DFT results

Compound & Symmetry & System & Theory & Remark & Result \\
\hline
ordered K$_{2.5}$Rb$_{0.5}$AuBr$_2$ & C2 & - & HSE06 & - & cell volume per atom 39.0 Å³ per atom \\
ordered ZnGe$_{0.5}$Si$_{0.5}$N$_2$ & I-4 & substitutional Al on the Si site ($\mathrm{Al_{Si}}$) & r2SCAN with HSE06 band edges & - & trap level E$_t$ − E$_v$ (-1/0) 0.63 eV; trap depth E$_c$ − E$_t$ (-1/0) 3.38 eV \\
olivine-type Mg$_2$Se$_4$Si & - & - & HSE06 & - & theoretical direct band gap 3.06 eV \\
RaCoIO6 & P312 & - & r²SCAN & - & CBM effective mass 2.40 m0 \\
NiBSe3 & C2/m & at 600 K & r2SCAN+rVV10 & - & lattice contribution to the thermal conductivity 16 W/(m·K); k$_L$ (no isotope scattering) 17 W/(m·K); lattice contribution to the thermal conductivity with 100 nm grains 8.1 W/(m·K); phonon thermal diffusivity D$_{ph}$ 7.4 mm²/s; C$_V$ 2.19 MJ/(m³ K); heat-capacity-weighted mean anharmonic linewidth relative to frequency (%) 2.0 \\
CuS$_2$Sc & P3m1 & T/K = 300 & r²SCAN & - & κ$_L$,a 4.8 W/(m·K); lattice thermal conductivity along [010] 4.8 W/(m·K); lattice thermal conductivity along [001] 3.6 W/(m·K) \\
BaO$_{10}$Sc$_2$Si$_3$ & P2$_1$/m & Ba vacancy ($\mathrm{V_{Ba}}$) & HSE06 & further charges may be stable & trap depth E$_c$ − E$_t$ (+1/+2) 5.89 eV; trap depth E$_c$ − E$_t$ (0/+1) 5.82 eV; trap level E$_t$ − E$_v$ (-2/0) 1.29 eV; trap depth E$_c$ − E$_t$ (-2/0) 5.54 eV \\
Fe$_3$Ni$_2$O$_{24}$P$_6$W & R3 & - & r2SCAN+U & - & ΔE to next VB (same spin) 0.89 eV; ΔE to VB top of opposite spin 0.95 eV \\